Computed values

## elemental manganese (P4₁32, No. 213)
MEAM (force field) results
cell volume V (20 atoms): 252.0 Å³
volume per atom: 12.60 Å³

## GaAlSe3 (Cmc21)
MACE-MPA-0+D3(BJ) (machine-learned potential) results
conventional cell volume: 457.8 Å³
number of formula units Z: 4

## Bi₂GeS₄ (R3̄m, No. 166)
HSE06+D3 results
unit cell volume (hexagonal axes): 485.5 Å³
number of atoms in the cell: 21
volume per atom: 23.12 Å³

## Ru₂GaP (P2₁, No. 4)
PET-MAD-S 1.6 (machine-learned potential) results
conventional cell volume (Z = 2): 110.8 Å³

## Ga4PN3 (P-43m)
GFN1-xTB (tight binding) results
volume of the conventional unit cell: 121.8 Å³
number of atoms in the cell: 8

## LiCaInF₆ (P3, No. 143)
DFT-PBEsol results
unit cell volume: 97.72 Å³
number of atoms in the cell: 9

## InAlSe₂ (C2/m, No. 12)
DFT (r2SCAN) results
unit-cell volume: 469.6 Å³
number of atoms in the cell: 16
volume per atom: 29.35 Å³

## CsAgF5 (P21)
DFT (r2SCAN) results
volume of the conventional unit cell (14 atoms): 255.8 Å³

## Cs₂HgPbSe₄ (I4̄, No. 82)
DFT (r2SCAN) results
volume of the unit cell: 601.2 Å³
number of atoms in the cell: 16

## IrGa (Pnma)
MS0 results
unit cell volume (8 atoms): 115.9 Å³
volume per atom: 14.48 Å³

## Ba₂SrBeO₄ (P2₁/m, No. 11)
r2SCAN+rVV10 results
volume of the unit cell: 268.2 Å³
number of formula units Z: 2

## Cd5S2Se2Te (I-4m2)
PET-OMat-S (machine-learned potential) results
cell volume (20 atoms): 590.3 Å³

## InAl₃P₃N (P3m1, No. 156)
GFN1-xTB (tight binding) results
cell volume V: 164.9 Å³
number of formula units Z: 1
volume per atom: 20.62 Å³

## Mg₂HgZnSe₄ (R3m, No. 160)
vdW-DF-cx results
unit-cell volume (hexagonal axes): 632.5 Å³
number of atoms in the cell: 24

## MgRuCoGe (F-43m)
SevenNet-l3i5 (machine-learned potential) results
unit cell volume (Z = 4): 213.7 Å³

## HfSi₄C₅ (R3m, No. 160)
DFT-PBE results
conventional cell volume (hexagonal axes): 346.2 Å³
number of atoms in the cell: 30

## KGaSnS4 (I-4)
DFT (r2SCAN) results
volume of the unit cell (14 atoms): 398.3 Å³

## TiNbRu₂ (P4/mmm, No. 123)
hybrid DFT (HSE06) results
unit cell volume: 59.56 Å³
number of atoms in the cell: 4
volume per atom: 14.89 Å³

## RbKCu4Cl4I2 (Pm)
DFT (r2SCAN) results
unit cell volume (12 atoms): 315.7 Å³

## t-hafnium dioxide
MACE-MPA-0 (machine-learned potential) results
unit cell volume (6 atoms): 67.51 Å³
volume per atom: 11.25 Å³

## Ca₃ZnF₈ (Cmmm, No. 65)
SevenNet-l3i5 (machine-learned potential) results
unit-cell volume: 366.1 Å³
number of atoms in the cell: 24

## RhCo₂Ni (P4mm, No. 99)
SevenNet-l3i5 (machine-learned potential) results
unit cell volume (4 atoms): 47.36 Å³

## MnNiGe₄ (P4/mmm, No. 123)
DFT (r2SCAN) results
unit cell volume (6 atoms): 94.58 Å³

## Ru₃GaC (Pm3̄m, No. 221)
DFT (r2SCAN) results
unit cell volume (5 atoms): 63.79 Å³
volume per atom: 12.76 Å³